Calculations on barium lanthanum aluminum nitride (BaLa5Al2N2) (P4/mmm) with r2SCAN yield a total magnetic moment per atom of 0.0 μB/atom. With r2SCAN, we obtain for nickel palladium thallium hydride (NiPd11Tl4H3) (Pmmm) (remark: the magnetic order is undecided) a total magnetic moment per atom of 0.0 μB/atom. With r2SCAN, we obtain for Sc3Ni2Al intermetallic (Fd-3m) a total magnetic moment per atom of 0.0 μB/atom. Calculations on olivine Co2SiO4 with r2SCAN+U (remark: in its own antiferromagnetic order) yield a total magnetic moment per atom of 0.0 μB/atom. With r2SCAN+U, we obtain for Cs2NaPuF6 (Fm-3m) a total magnetic moment per atom of 0.5 μB/atom. With r2SCAN+rVV10, we obtain for platinum telluride (Pt3Te2) (R32) a total magnetic moment per atom of 0.0 μB/atom. With TASK, we obtain for MoIn2SbO8 (Cmmm) a total magnetic moment per atom of 0.1 μB/atom. With r2SCAN, we obtain for calcium palladium fluoride (CaPdF5) (C2/c) a total magnetic moment per atom of 0.0 μB/atom.